compound	symmetry	method	result
TaNb3P4	C2/m	PBE	cell volume V 262.4 Å³; number of atoms in the cell 16
Heusler AlZrPd2	#225	r2SCAN	cell volume V 265.0 Å³; number of formula units Z 4